Q: What does r²SCAN give for RhMnZr₂ (space group Cmmm, orthorhombic)?
A: The unit-cell volume is 269.3 Å³ and the number of atoms in the cell is 16.

Task: estimate the PBEsol result for AlIn₅P₄Sb₂ (space group Pmm2, orthorhombic).
Answer: unit-cell volume 327.5 Å³ and number of formula units Z 1

Q: What does r²SCAN+rVV10 give for C₄H₁₈Ca₂Cl₄O₈ (space group P2₁/c, monoclinic)?
A: The unit-cell volume is 753.8 Å³ and the number of atoms in the cell is 72.

Task: estimate the r²SCAN result for orthorhombic Ca₂Si (space group Pnma, orthorhombic).
Answer: unit-cell volume 330.6 Å³ and number of formula units Z 4

Task: estimate the PET-MAD-S 1.6 (machine-learned potential) result for IrTa₇ (space group Pm-3, cubic).
Answer: unit-cell volume 139.7 Å³ and number of formula units Z 1

Task: estimate the PBEsol result for GaLuB₂O₆ (space group R-3, rhombohedral).
Answer: unit-cell volume (hexagonal axes) 296.2 Å³, number of formula units Z 3 and volume per atom 9.875 Å³

Task: estimate the PET-OMAD-S (machine-learned potential) result for GaIn₂Sb₂As (space group Imm2, orthorhombic).
Answer: unit-cell volume 363.2 Å³ and number of formula units Z 2

Task: estimate the PBE result for PdSeS (space group P213).
Answer: unit-cell volume (12 atoms) 229.1 Å³

Task: estimate the HSE06 result for ordered Cd₀.₂Hg₀.₈Se (space group I-4, tetragonal).
Answer: unit-cell volume 587.0 Å³ and number of atoms in the cell 20

Q: What does r²SCAN give for half-Heusler IrHfAs?
A: The unit-cell volume is 226.9 Å³ and the number of formula units Z is 4.

Q: What does MACE-MPA-0 (machine-learned potential) give for AgCuBaO₂ (space group C2/c, monoclinic)?
A: The unit-cell volume (Z = 4) is 365.5 Å³.

Q: What does PBEsol give for MgMnF4 (space group Cmmm)?
A: The unit-cell volume (12 atoms) is 143.5 Å³.

Task: estimate the PET-OMAD-S+D3(BJ) (machine-learned potential) result for TaAlPb₂O₆ (space group P4/mmm, tetragonal).
Answer: unit-cell volume 119.3 Å³ and number of atoms in the cell 10

Task: estimate the HSE06 result for Li₂RbSeCl (space group I4mm, tetragonal).
Answer: unit-cell volume (Z = 2) 245.8 Å³

Q: What does PBEsol give for pyrite-type HAlO₂?
A: The unit-cell volume is 108.5 Å³, the number of atoms in the cell is 16 and the volume per atom is 6.783 Å³.

Q: What does LDA give for MoWTiTa (space group F-43m, cubic)?
A: The unit-cell volume is 248.3 Å³ and the number of formula units Z is 4.

Q: What does PBE give for MoTa₃W₄ (space group Pm, monoclinic)?
A: The unit-cell volume (8 atoms) is 137.6 Å³.

Task: estimate the r²SCAN result for PtNiCo₄ (space group C2, monoclinic).
Answer: unit-cell volume 277.4 Å³ and number of formula units Z 4

Q: What does r²SCAN give for KHf2Ni2Bi2Sb (space group P3m1)?
A: The unit-cell volume (8 atoms) is 198.4 Å³.

Task: estimate the PBEsol result for BeSrBaAs₂ (space group Cmc2₁, orthorhombic).
Answer: unit-cell volume (20 atoms) 555.5 Å³

Task: estimate the r²SCAN+rVV10 result for SnSe (space group P6₃mc, hexagonal).
Answer: unit-cell volume 117.0 Å³ and number of formula units Z 2

Task: estimate the PET-OMat-S+D3(BJ) (machine-learned potential) result for monoclinic SiAs (space group C2/m, monoclinic).
Answer: unit-cell volume (Z = 12) 528.6 Å³

Q: What does r²SCAN give for PdPtSe2 (space group Pmmm)?
A: The unit-cell volume (4 atoms) is 87.12 Å³.

Q: What does SG4 give for Ga₇Ti₃ (space group C2/m, monoclinic)?
A: The unit-cell volume is 303.4 Å³ and the number of formula units Z is 2.

Q: What does PET-OMAD-S (machine-learned potential) give for PtSe₂ (space group Pnma, orthorhombic)?
A: The unit-cell volume (12 atoms) is 239.6 Å³ and the volume per atom is 19.97 Å³.

Task: estimate the PBE result for In3AsSb2 (space group Imm2).
Answer: unit-cell volume 414.4 Å³ and number of formula units Z 2

Task: estimate the PBEsol result for ZrN (space group F-43m, cubic).
Answer: unit-cell volume 119.5 Å³, number of atoms in the cell 8 and volume per atom 14.94 Å³

Task: estimate the r²SCAN+rVV10 result for CrMn₇ (space group I4/mmm, tetragonal) (remark: doubtful).
Answer: unit-cell volume 242.9 Å³ and number of formula units Z 2

Task: estimate the PET-OMat-S (machine-learned potential) result for TiSnS4 (space group Pc) (remark: doubtful: it relaxed to a cell whose proportions differ from the given one's by over 8%).
Answer: unit-cell volume 256.3 Å³ and number of formula units Z 2

Q: What does PBE+U give for Gd2PrCu2 (space group R-3)?
A: The unit-cell volume (hexagonal axes, Z = 9) is 1147 Å³.

Task: estimate the r²SCAN result for AlGa₂Au₄Ca (space group R-3m, rhombohedral).
Answer: unit-cell volume (hexagonal axes, Z = 3) 460.6 Å³ and volume per atom 19.19 Å³

Q: What does r²SCAN+rVV10 give for LaCsS₂ (space group R-3m, rhombohedral)?
A: The unit-cell volume (hexagonal axes) is 387.6 Å³ and the number of atoms in the cell is 12.